Calculated properties

Task: estimate the r²SCAN+rVV10 result for CrFe3As3 (chromium iron arsenide) (#194).
Answer: total magnetic moment per atom 1.53 μB/atom